DFT results

| crystal | symmetry | method | result |
|---|---|---|---|
| Cu3Pt5 | P4/mmm, tetragonal | EAM (force field) | volume of the unit cell 107.1 Å³; number of atoms in the cell 8 |
| Al2In2STe3 | P3m1, trigonal | r2SCAN+D3(BJ) | unit cell volume 249.1 Å³; number of formula units Z 1 |
| RuMn3La2Si4 | C2/m, monoclinic | r²SCAN | unit-cell volume 726.8 Å³; number of atoms in the cell 40; volume per atom 18.17 Å³ |
| SnSrK2I6 | C2, monoclinic | r²SCAN | cell volume V (20 atoms) 964.4 Å³ |
| L12 Ni3Mn | Pm-3m | MACE-MPA-0 (machine-learned potential) | unit cell volume 45.77 Å³; number of atoms in the cell 4; volume per atom 11.44 Å³ |
| AlScYN3 | C2/m, monoclinic | MACE-MPA-0 (machine-learned potential) | unit cell volume 279.1 Å³; number of formula units Z 4 |
| Fe4O9P2 | P21/c, monoclinic | r2SCAN+U | conventional cell volume 676.2 Å³; number of formula units Z 4; volume per atom 11.27 Å³ |
| Fe3GaZn2 | P4/mmm | GGA-PBEsol | cell volume (Z = 1) 72.34 Å³ |
| Cd2GeO4 (cadmium orthogermanate) | Cmcm, orthorhombic | r²SCAN | unit cell volume (Z = 4) 373.8 Å³ |
| LaLuAl2O6 | P-3m1 | r²SCAN | unit cell volume (Z = 1) 123.8 Å³ |
| Pd3Hg5Te | P-4m2 | r2SCAN+rVV10 | volume of the unit cell (36 atoms) 795.2 Å³ |
| rock-salt rubidium bromide | Fm-3m, cubic | MACE-MPA-0+D3(BJ) (machine-learned potential) | unit cell volume 323.3 Å³; number of atoms in the cell 8; volume per atom 40.42 Å³ |
| Al4NP2As | P-4m2, tetragonal | LAK | unit cell volume (8 atoms) 145.4 Å³; volume per atom 18.18 Å³ |
| TiTaW6Hg | P4/nmm | r²SCAN | unit cell volume (18 atoms) 299.9 Å³ |
| AlGa3N2As2 | P-4m2, tetragonal | GGA-PBEsol | unit cell volume 127.0 Å³; number of atoms in the cell 8 |
| Hf2SnS2Se4 | C2, monoclinic | rVV10 | cell volume V (18 atoms) 459.9 Å³ |
| AgRbBr2 | R-3m, rhombohedral | PET-OMat-S (machine-learned potential) | unit cell volume (hexagonal axes) 388.5 Å³; number of formula units Z 3 |
| calcite-type cadmium(II) carbonate | - | revPBE+D3 | volume of the unit cell (hexagonal axes, 30 atoms) 354.9 Å³ |
| L12 trinickel silicide | - | r²SCAN | cell volume V 41.64 Å³; number of formula units Z 1; volume per atom 10.41 Å³ |
| ZnNi2Nb | Fm-3m, cubic | revTPSS | unit-cell volume (16 atoms) 204.0 Å³ |
| V2ScN3 | Immm, orthorhombic | r²SCAN | cell volume (Z = 2) 112.9 Å³ |
| ZnAl2 | P-3m1 | GGA-PBE | unit cell volume (Z = 1) 47.49 Å³ |
| Au2K3Rb3O2 | P-4m2, tetragonal | GGA-PBE | unit cell volume (10 atoms) 328.3 Å³; volume per atom 32.83 Å³ |
| K2RuCl4Br2 | I4/mmm | GGA-PBEsol | unit cell volume (18 atoms) 476.0 Å³; volume per atom 26.44 Å³ |